| Compound | Symmetry | Case | Theory | Remark | Result |
|---|---|---|---|---|---|
| rhombohedral graphite (C) | No. 166 | (0001) in-plane biaxial strain of -2.4%, no out-of-plane cell relaxation | r²SCAN+rVV10 | - | strain energy Es 43.47 meV per atom; direction-averaged in-plane stress σip (positive for tension) -34.75 GPa |
| CsKAg2O4 | C2 | -3% biaxial strain in the (001) plane, other dimensions held | GGA-PBEsol | - | strain energy Es 6.554 meV per atom; direction-averaged in-plane stress σip (positive for tension) -1.712 GPa |
| Cd4ZnS4Se | No. 160 | +3.6% equibiaxial strain in (0001) | rev-vdW-DF2 | - | strain energy Es 18.36 meV per atom; direction-averaged in-plane stress σip (positive for tension) 3.130 GPa |
| HgCl2 | No. 62 | +4.5% equibiaxial strain in (100) | rev-vdW-DF2 | - | strain energy Es 6.799 meV per atom |
| RhAl3S6 | No. 148 | uniaxial strain ε = +0.8% along [0001] | r²SCAN+SOC | - | strain energy Es 0.395 meV per atom; σ (uniaxial, tension positive) 0.906 GPa |
| coesite (SiO2) | No. 15 | -2% equibiaxial strain in (100) | SevenNet-0 (machine-learned potential) | - | strain energy Es 6.128 meV per atom; direction-averaged in-plane stress σip (positive for tension) -4.180 GPa |
| Mo3AlGa2Sb3 | No. 42 | -0.8% equibiaxial strain in (100) | PET-OMAD-S (machine-learned potential) | - | strain energy Es 2.386 meV per atom; direction-averaged in-plane stress σip (positive for tension) -2.986 GPa |
| Ta2V3W | R-3m | +2% biaxial strain in the (11-20) plane | PET-OMAD-S (machine-learned potential) | - | strain energy Es 9.399 meV per atom; direction-averaged in-plane stress σip (positive for tension) 4.871 GPa |
| Sr2ZrTiO6 | No. 12 | -0.8% equibiaxial strain in (001) | r²SCAN+D3(BJ)-ATM | - | strain energy Es 1.637 meV per atom; direction-averaged in-plane stress σip (positive for tension) -2.574 GPa |
| In5As4Sb | No. 82 | +2.4% shear deformation between [001] and [110] | GFN1-xTB (tight binding) | - | strain energy Es 0.865 meV per atom; shear stress component 0.403 GPa |
| Ba2V3O9 | No. 4 | +2.25% axial strain along [001] at fixed cross-section | PET-OMat-S (machine-learned potential) | - | strain energy Es 2.976 meV per atom; σ (uniaxial, tension positive) 2.586 GPa |
| RbKAu2SeS | No. 38 | -0.5% equibiaxial strain in (001) | SCAN+rVV10 | - | strain energy Es 0.182 meV per atom; direction-averaged in-plane stress σip (positive for tension) -0.164 GPa |
| La4Ni3PtO10 | No. 2 | -1% equibiaxial strain in (001) | GGA-PBEsol | doubtful | strain energy Es 2.637 meV per atom; direction-averaged in-plane stress σip (positive for tension) -3.210 GPa |
| TiCu5 | No. 216 | uniaxial strain ε = +1% along [110] | EAM (force field) | - | strain energy Es 0.541 meV per atom; σ (uniaxial, tension positive) 1.249 GPa |
| Ca2In3GaTe8 | No. 6 | +1.2% equibiaxial strain in (010) | GGA-PBEsol | - | strain energy Es 1.881 meV per atom; direction-averaged in-plane stress σip (positive for tension) 0.760 GPa |
| BaSb2O6 | No. 123 | (001) in-plane biaxial strain of +2%, no out-of-plane cell relaxation | HSE | - | strain energy Es 13.93 meV per atom; direction-averaged in-plane stress σip (positive for tension) 7.553 GPa |